At the r²SCAN level, Ba2Zn4GaSi3 [P-4m2] (remark: metallic, and in good metals electrons carry most of the heat) shows a Pugh's ratio B/G of 1.79, a speed of longitudinal sound waves of 4.47 km s⁻¹, a transverse acoustic velocity of 2.53 km s⁻¹, an average elastic wave velocity v_m of 2.81 km s⁻¹, a Debye characteristic temperature of 305 K and a glass limit of κ_lat of 0.70 W m-1 K-1.
According to r2SCAN+rVV10 with HSE06 band edges, the zinc vacancy (V_Zn) in Cd4ZnTe5 [R3m] (optimal growth conditions for forming the defect) has a formation energy with the Fermi level at midgap of 0.82 eV.
According to r²SCAN, FeNi2PtN [P4/mmm] has a Fermi-level DOS projected onto Fe 3d orbitals (per eV per Fe atom) of 0.48, a Fermi-level DOS projected onto Ni 3d orbitals (per eV per Ni atom) of 0.69, a Fermi-level DOS projected onto Pt 5d orbitals (per eV per Pt atom) of 0.33 and a Fermi-level DOS projected onto N 2p orbitals (per eV per N atom) of 0.19.
At the HSE level, a nitrogen dopant on an oxygen site (N_O) in cubic Y2O3 shows a FWHM at room temperature of the luminescence from electron capture by a centre of charge 0 of 0.64 eV.
At the HSE level, CaCuP2O7 [P-1] shows a magnitude of the largest Cu magnetic moment within atomic spheres of 0.79 μB.
At the r²SCAN level, Dy2Ru3Ge5 [Ibam] shows a mean Bader effective charge Q_B of Dy of 1.64 e, a mean Bader effective charge Q_B of Ru of -0.74 e and a mean Bader effective charge Q_B of Ge of -0.21 e.
At the r²SCAN level, TmRh2Ge2 [I4/mmm] shows an EFG V_zz (Rh) of -1.55 ×10²¹ V/m², a Rh quadrupolar asymmetry parameter η_Q of 0.00, an EFG V_zz (Ge) of 2.84 ×10²¹ V/m², a Ge quadrupolar asymmetry parameter η_Q of 0.00, a Ge quadrupolar coupling constant C_Q (absolute value) of 13.5 MHz and a maximum germanium nuclear quadrupole resonance (NQR) frequency of 2.25 MHz.
At the GGA-PBEsol level, SrCd2AgZn [Fmm2] shows a density of states within about 0.4 eV of the Fermi energy of 0.515 states/eV per atom and a maximum zone-centre vibrational frequency of the computational cell of 189.6 cm⁻¹.
According to r2SCAN+rVV10, PtSi (011) deposited on Si (111) (remark: this method failed a lab check: work of separation) has a work of separation of 2.69 J m⁻².
According to HSE06+SOC, electron transport in GaAlO3 [Pna2_1] has a largest ratio of power factor to scattering time at 600 K of 6.7 ×10¹⁰ W/(m K² s) and a largest ratio of power factor to scattering time at 900 K of 12 ×10¹⁰ W/(m K² s).
At the r²SCAN level, HfTi2Pd4Sb4 [I-42m] shows an E(VB) − E(VB−1) of 0.00 eV.
At the r²SCAN level, W8Mo2Fe [C2/m] shows a DOS at the Fermi level of 0.41 per eV per atom.
According to HSE06+D3, BeTe [F-43m] has a volume per atom of 21.3 Å^3/atom.
At the r²SCAN level, Fe3AuO [Cmcm] shows a ρλ figure of merit along the worst transport axis of 24.7 ×10⁻¹⁶ Ω m² and a transport spin polarization P_t of 62 %.
According to r2SCAN+SOC, Cu2MgSiSe2S2 [Fmm2] has a 900 K thermoelectric power (TEP) without doping of -629 μV K⁻¹.
At the r²SCAN level, HfRu2Zn [P4/mmm] shows an E_form of -0.39 eV atom⁻¹.